crystal & theory & remark & valence offset (film less substrate) [eV] & conduction offset (film less substrate) [eV] \\
\hline
tetragonal AgInTe₂(110)/tetragonal InGaSb₂(100) [zincblende (110)] & r²SCAN+rVV10 with dielectric-dependent hybrid r²SCAN band edges & not checked against measurements & -0.61 & 0.26 \\
cubic MgO(100)/orthorhombic PbZrO₃(001) & r²SCAN+rVV10 with HSE06 band edges & - & -0.52 & 2.64 \\
F-43m CdS(110) on Fm-3m Xe(110) & r²SCAN+rVV10 with HSE06 band edges & - & 1.81 & -3.05 \\
Fm-3m MgS(100) on I-42d CdSnP2(100) & r²SCAN+rVV10 with HSE06 band edges & - & -0.881 & 1.75 \\